First-principles data

Cu2Mg9Zn14Te24 (space group #6) by r2SCAN => ρ_calc 4.95 g/cm^3, decomposition energy (negative if stable) 37 meV/atom, E_coh per atom 2.69 eV per atom
TiMo3 (space group #71) by r2SCAN => ρ_calc 8.92 g/cm^3, decomposition energy (negative if stable) 7 meV/atom, E_coh per atom 5.51 eV per atom, N(EF) 0.63 per eV per atom
antimony sulfoiodide (space group #62) by r2SCAN+rVV10 (remark: elastically unstable) => ρ_calc 4.75 g/cm^3 [observed: density = 5.33 g/cm³ (308 K, X-ray)]
SrBi2Te4 (space group #166) by rev-vdW-DF2 => ρ_calc 6.76 g/cm^3, decomposition energy (negative if stable) 37 meV/atom
TiPbSi (space group C2/c) by r2SCAN => ρ_calc 7.17 g/cm^3, decomposition energy (negative if stable) 540 meV/atom, E_coh per atom 4.05 eV per atom, N(EF) 0.58 per eV per atom
HfSbPS6 (space group #2) by r2SCAN+rVV10 => ρ_calc 3.84 g/cm^3, decomposition energy (negative if stable) 29 meV/atom, E_coh per atom 4.28 eV per atom
Ag12PbMg5Ge6Se24 (space group P1) by HSEsol => ρ_calc 5.39 g/cm^3
RhGeAs (space group Pmn21), no spin by r2SCAN => ρ_calc 8.20 g/cm^3, E_coh per atom 4.49 eV per atom, N(EF) 0.225 per eV per atom
Ta3NbC (space group #12) by r2SCAN => ρ_calc 13.78 g/cm^3, decomposition energy (negative if stable) 90 meV/atom, E_coh per atom 7.87 eV per atom, N(EF) 0.60 per eV per atom
Sc4GeSe3 (space group I4/mmm) by r2SCAN => ρ_calc 4.95 g/cm^3, decomposition energy (negative if stable) -2 meV/atom, E_coh per atom 5.11 eV per atom, N(EF) 0.41 per eV per atom
Al2S3 (space group R-3) by r2SCAN => ρ_calc 2.832 g/cm^3, mean distance to the closest neighbouring atom 2.380 Å, unit-cell edge length a 5.995 Å, lattice constant c 16.97 Å, avg. NN distance at the S site (4 neighbors) 2.413 Å [observed: Al2S3 (wurtzite, P63mc): density = 2.55 g/cm³]
77.3SiO2-17.2Al2O3-5.5La2O3 glass (mol%) by a learned potential => volumetric mass density 2.719 g/cm^3, number density n 69.035 atoms/nm³, mean coordination number (CN) of cations 4.300
V8GaC4 (space group #194) by r2SCAN => ρ_calc 6.07 g/cm^3, decomposition energy (negative if stable) 5 meV/atom, E_coh per atom 6.01 eV per atom, N(EF) 0.39 per eV per atom
CaCrAlO4 (space group #62), random substitutional alloy by r2SCAN+U => ρ_calc 4.42 g/cm^3, excess volume over the linear Vegard interpolation between end members 0.1 %
amorphous Fe65Y20B15 by r2SCAN (remark: a learned potential made the glass) => volumetric mass density 6.270 g/cm^3, bond length (mean) 2.695 Å, ΔE_form 0.0494 eV per atom
ThFe2Al10 (space group #63) by r2SCAN => ρ_calc 4.99 g/cm^3, decomposition energy (negative if stable) -16 meV/atom, E_coh per atom 4.23 eV per atom, N(EF) 0.21 per eV per atom
LaCuSb2 (space group #129) by r2SCAN+rVV10 => ρ_calc 7.48 g/cm^3, decomposition energy (negative if stable) -15 meV/atom, E_coh per atom 4.33 eV per atom, N(EF) 0.35 per eV per atom
KBiZr2O6 (space group #146) by HSE06 => ρ_calc 6.089 g/cm^3, mean distance to the closest neighbouring atom 2.136 Å, unit-cell edge length a 5.831 Å, lattice constant c 14.63 Å, mean radius of the first coordination shell around the zirconium site 2.073 Å
PuSb (space group Fm-3m) by PBEsol => ρ_calc 10.41 g/cm^3, mean distance to the closest neighbouring atom 3.078 Å, unit-cell edge length a 6.157 Å, minimum pair distance r_min around Pu sites 3.078 Å [observed: density = 9.86 g/cm³ (fcc), a = 6.24 Å (NaCl type)]
ZnV2O4 (space group #88) by r2SCAN+U => ρ_calc 5.16 g/cm^3, decomposition energy (negative if stable) -46 meV/atom [observed: ZnV2O4 (spinel, Fd-3m): density = 5.16 g/cm³ (X-ray density)]
Cu3InTe4 (space group #121) by r2SCAN+rVV10 => ρ_calc 6.27 g/cm^3, decomposition energy (negative if stable) 7 meV/atom, E_coh per atom 3.31 eV per atom, N(EF) 0.60 per eV per atom
Ti5Ga4 (space group #193) by r2SCAN => ρ_calc 5.98 g/cm^3
dinickel germanide (space group #189) by PBEsol => ρ_calc 9.10 g/cm^3, decomposition energy (negative if stable) 7 meV/atom, N(EF) 0.34 per eV per atom
amorphous Zn47Si21Sn17W15 oxide by r2SCAN+rVV10 (remark: a learned potential made the glass) => density d 5.46 g/cm^3